DFT results

Compound & Symmetry & Case & measured & Functional & Remark & Result \\
\hline
Ca2Rh4InSn3 & P-4m2 & - & - & r2SCAN & metallic, and in good metals electrons carry most of the heat & K/μ 4.38; longitudinal speed of sound 4.25 km/s; speed of sound (transverse waves) 1.78 km/s; Debye sound velocity v_D 2.01 km/s; Debye temperature θ_D 216 K; κ_L,min 0.57 W/mK \\
orthorhombic TiNiSi & Pnma & - & - & r2SCAN & - & ⟨ω_ph⟩ 272 cm^-1; Debye temperature from the mean phonon frequency 521 K; maximum phonon gap width Δω_max 77 cm^-1; zero-point energy (ZPE) 50.5 meV/atom; heat capacity per unit mass at constant volume and 298 K 0.477 kJ/(kg K) \\
CrW3O12 & P1 & - & - & r2SCAN + spin-orbit coupling & - & intrinsic Seebeck coefficient at 900 K 502 μV K⁻¹ \\
Ta4NbRe3 & Pmmm & - & - & r2SCAN & - & shear modulus 125 GPa; Young's modulus of elasticity 325 GPa \\
Ti6NiGa2 & P-62m & - & - & r2SCAN & - & elastic modulus c11 230 GPa; elastic modulus c12 86.6 GPa; elastic modulus c13 80.9 GPa; elastic modulus c33 200 GPa; elastic modulus c44 78.7 GPa \\
TaNb5WBi & Pmm2 & (001) surface plane & - & r2SCAN & - & surface energy per unit area 2.02 J/m2 \\
brannerite-type magnesium metavanadate & C2/m & - & formation enthalpy = -2208.3 kJ/mol (298 K) & LAK & - & formation enthalpy -2.71 eV atom⁻¹ \\
Cu2GaSi & P4/mmm & - & - & r2SCAN & - & volume 13.1 Å³/atom \\
NiRh2Ir3 & C2/c & - & - & r2SCAN & - & Ni-3d N(E_F) per eV per Ni atom 1.27; Rh-4d N(E_F) per eV per Rh atom 1.17; Ir-5d N(E_F) per eV per Ir atom 0.99 \\
tin dioxide & - & Mo hopping between interstitial positions, rutile, q=+3, unpaired electrons: 3 & - & HSE06 & At the lowest form or the saddle a carrier is only weakly bound, and spreads over much of the supercell; If the spin changes on the way, to 1 unpaired electrons, the barrier in r2SCAN could be as low as 1.38 eV; If the spin changes on the way, to 1 unpaired electrons, the barrier in HSE06 could be as low as 1.51 eV; this method missed its lab check & activation energy for migration along [1 0 0] 1.81 eV \\
SrCa4P8 & C2/m & - & - & r2SCAN & - & average Sr Bader charge 1.43 e; average Ca Bader charge 1.46 e; average P Bader charge -0.91 e \\
Ba2V2TeO10 & Pbca & - & - & r2SCAN & - & electron effective mass m_n* (density of states) 9.9 m0; conduction band effective density of states N_c at 300 K 7.8e+20 cm⁻³; splitting between the lowest and second-lowest conduction bands 0.00 eV; hole effective mass 8.7 m0; m_dh* 12 m0; effective DOS N_v (T = 300 K) 1.1e+21 cm⁻³ \\
GeTaF7 & P21 & - & - & r2SCAN+rVV10 & - & effective mass of holes at an angle of 25° to [10−1] 3.2 m0; hole effective mass along the b axis 6.7 m0; effective mass of holes at an angle of 8° to [101] 7.2 m0 \\
amorphous molybdenum-silicon-boron (62 at.% Mo, 10 at.% Si and 28 at.% B) & - & - & - & r2SCAN & a learned potential made the glass; this method failed its lab check & total thermal conductivity at 600 K 10.5 W/mK \\
BeCd2O3 & Imm2 & -2.4% biaxial strain in the (001) plane & - & HSE06 & - & computed energy gap 1.94 eV \\
Gd2IrAl4Ge2 & I4/mmm & - & - & r2SCAN & - & density of states at the Fermi energy including spin-orbit interaction 0.21 per eV per atom \\
BaRh3Ga2 & P6/mmm & - & - & PBEsol & - & lowest optical-branch frequency at the BZ center (negative for an imaginary mode) 45.35 cm^-1; phonon-induced electrical resistivity parallel to the basal plane at 300 K 34.05 uOhm cm; ρ_ph(300 K) along c 6.085 uOhm cm; e-ph coupling constant 0.384; mean free path of electrons at 300 K 9.861 nm \\
Tb2RhSi3 & P63/mmc & - & - & r2SCAN & - & volume-normalized absorption cross section of a small nanosphere in water (400–700 nm) 15 μm²/μm³; volume-normalized absorption cross section of a small nanosphere in water (700–1350 nm) 5.6 μm²/μm³ \\
Cs2AuI & Cmcm & - & - & HSE06 & doubtful: it relaxed to a cell whose proportions differ from the given one's by over 8% & formation enthalpy -0.99 eV atom⁻¹ \\
La4Zn2O & I4/mmm & - & - & r2SCAN+rVV10 & - & formation enthalpy -1.04 eV atom⁻¹ \\
SrPt(BO3)2 & R-3 & - & - & r2SCAN & - & Sr-projected mean phonon frequency 135 cm^-1; Pt-projected mean phonon frequency 201 cm^-1; B-projected mean phonon frequency 890 cm^-1; O-projected mean phonon frequency 526 cm^-1 \\
Ca6Au5P & Cmmm & - & - & r2SCAN & - & Im ε_inter at ħω = 0.5 eV 71; Im ε_inter at ħω = 0.75 eV 33; Im ε_inter at ħω = 1 eV 21; Im ε_inter at ħω = 1.25 eV 13; Im ε_inter at ħω = 1.5 eV 16; Im ε_inter at ħω = 2 eV 9.8 \\
TaCo3B2 & Imma & - & - & r2SCAN & - & shear modulus 173 GPa; Young's modulus of elasticity 432 GPa; Poisson ratio (ν) 0.25; volumetric mass density 10.9 g/cm3; bulk modulus 288 GPa; elastic anisotropy index Aᵁ 0.20 \\
C16H9BCl4F2N2O & P-1 & - & - & r2SCAN+rVV10 & - & convex hull distance ΔE_hull 298 meV/atom; cohesive energy of the solid 5.18 eV atom⁻¹; volumetric mass density 1.72 g/cm3 \\
Zr3NbO & Pm-3m & - & - & r2SCAN & - & Zr-4d N(E_F) per eV per Zr atom 0.45; Nb-4d N(E_F) per eV per Nb atom 0.88; O-2p N(E_F) per eV per O atom 0.028 \\
Ti5Cu2Ga5 & C2/m & - & - & r2SCAN & metallic, and in good metals electrons carry most of the heat & K/μ 1.70; longitudinal speed of sound 5.86 km/s; speed of sound (transverse waves) 3.36 km/s; Debye sound velocity v_D 3.73 km/s; Debye temperature θ_D 449 K; κ_L,min 1.1 W/mK \\
FeAu12In3 & P4/mmm & - & - & r2SCAN & - & magnetic moment per atom 0.21 μB/atom \\
Sn6Se2TeS3 & C2 & - & - & r2SCAN & doubtful: the cells may differ in a second way, such as a distortion that only some of them made, so their differences needn't come from the stated change & volume 27.5 Å³/atom \\
Zr6WGa2 & P-62m & - & - & r2SCAN & - & shear modulus 41.1 GPa; Young's modulus of elasticity 110 GPa; Poisson ratio (ν) 0.34; volumetric mass density 7.69 g/cm3; bulk modulus 110 GPa; elastic anisotropy index Aᵁ 2.3 \\
Hg2CdZnTe4 & I-42m & temperature: 600, bands: hse06, carriers: holes, doping: 19 & - & phonons at Γ and the response to a field (r2SCAN+rVV10) & - & static dielectric constant used in AMSET 16.5; ħω_po 12 meV \\
SrNi3Zn9 & C2/m & - & - & r2SCAN & - & ρλ figure of merit along the worst transport axis 16.2 ×10⁻¹⁶ Ω m² \\
As2S3 & Pmn21 & on the lattice of P2S3 & - & rVV10 & - & lowest optical-branch frequency at the BZ center (negative for an imaginary mode) 35.86 cm^-1 \\